Simulation summary

r2SCAN meta-GGA run on CuY2KS4 [Cmcm, no. 63] finished: effective electron mass in the a direction = 0.33 m0, me* along b = 0.99 m0, electron effective mass me* along the c direction = 2.8 m0